According to r2SCAN+U, NiCoGaO4 (space group P4122, tetragonal) has an isochoric heat capacity CV at T = 50 K of 9.1 J/(mol K), an isochoric heat capacity CV at T = 100 K of 37.8 J/(mol K), an isochoric heat capacity CV at T = 200 K of 93.1 J/(mol K), an isochoric heat capacity CV at T = 298 K of 125.3 J/(mol K), an isochoric heat capacity CV at T = 600 K of 159.6 J/(mol K) and an isochoric heat capacity CV at T = 1000 K of 168.7 J/(mol K).